- tetragonal SrCuTeF (space group P4/nmm, no. 129): PET-OMAD-S (machine-learned potential) volume of the conventional unit cell (8 atoms) 160.3 Å³, volume per atom 20.04 Å³
- monoclinic AgScW2O8 (space group P2/c, no. 13): r2SCAN volume of the conventional unit cell (Z = 2) 291.8 Å³
- YO2 (space group C2/m): r2SCAN volume of the conventional unit cell 154.4 Å³, number of formula units Z 4
- orthorhombic PdSn: r2SCAN volume of the conventional unit cell (Z = 4) 155.8 Å³, volume per atom 19.47 Å³
- Bi2Sc2AlN5 (space group R3m): PBEsol volume of the conventional unit cell (hexagonal axes) 377.3 Å³, number of atoms in the cell 30
- monoclinic Mn2Se3 (space group P21/m, no. 11): r2SCAN volume of the conventional unit cell 213.3 Å³, number of formula units Z 2
- tetragonal bismuth oxybromide: HSE06+D3 volume of the conventional unit cell (Z = 2) 119.8 Å³
- tetragonal ScCu2 (space group I4/mmm, no. 139): PET-MAD-S 1.6 (machine-learned potential) volume of the conventional unit cell (Z = 2) 89.51 Å³
- A15 V3Ge: r2SCAN volume of the conventional unit cell (Z = 2) 106.2 Å³, volume per atom 13.27 Å³
- monoclinic LiLaO2 (space group P21/c, no. 14): r2SCAN volume of the conventional unit cell (16 atoms) 209.4 Å³
- orthorhombic Mg3ZnO4 (space group Pmmm, no. 47): LAK volume of the conventional unit cell 75.87 Å³, number of formula units Z 1, volume per atom 9.484 Å³
- rhombohedral YPdZn4 (space group R3m, no. 160): HSE06 volume of the conventional unit cell (hexagonal axes, 18 atoms) 306.7 Å³, volume per atom 17.04 Å³
- rhombohedral NbCoSi (space group R-3m, no. 166): r2SCAN volume of the conventional unit cell (hexagonal axes, 18 atoms) 271.9 Å³
- Ir3Pd (space group Pm-3m): PBEsol volume of the conventional unit cell (Z = 1) 56.69 Å³
- rhombohedral Ra2BiTaO6 (space group R-3, no. 148): HSE06 volume of the conventional unit cell (hexagonal axes) 486.0 Å³, number of formula units Z 3
- monoclinic ZrV2S2Se4 (space group C2/m, no. 12): rVV10 volume of the conventional unit cell (18 atoms) 389.4 Å³, volume per atom 21.63 Å³